Simulation summary

DFT (LDA) gives In4PAsSb2 (Cm) a conventional cell volume of 478.4 Å³ and a number of formula units Z of 2.

PBE+D3(BJ) predicts that ZnGeO3 (C2/m) has a conventional cell volume (20 atoms) of 216.6 Å³.

DFT-HSE06 predicts that Ti2O7S (F222) has a conventional cell volume of 714.0 Å³ and a number of atoms in the cell of 40.

MACE-MPA-0 (machine-learned potential) predicts that B2 HfPt has a conventional cell volume of 37.05 Å³ and a number of atoms in the cell of 2.

DFT-r2SCAN gives CrTlLiO4 (P6_3) a conventional cell volume (14 atoms) of 224.1 Å³.

DFT (LDA) predicts that AgSe (F-43m) has a conventional cell volume of 192.4 Å³ and a number of formula units Z of 4.

MACE-MPA-0 (machine-learned potential) predicts that Pt2Co4RuPd (P2/m) has a conventional cell volume (8 atoms) of 106.9 Å³.

r2SCAN+rVV10 gives GaCsS2-mC16 a conventional cell volume of 482.6 Å³, a number of atoms in the cell of 16 and a volume per atom of 30.16 Å³.

DFT-r2SCAN predicts that RuLaC2 (Amm2) has a conventional cell volume of 121.8 Å³, a number of atoms in the cell of 8 and a volume per atom of 15.23 Å³.

DFT-r2SCAN gives ReNaN2 (P6_3/mmc) a conventional cell volume (Z = 2) of 84.48 Å³.

r2SCAN+rVV10 predicts that Ag2InGaSe4 (I-4) has a conventional cell volume (16 atoms) of 416.2 Å³.

DFT-r2SCAN predicts that SrLuCuSe3 (Cmcm) has a conventional cell volume (Z = 4) of 571.9 Å³.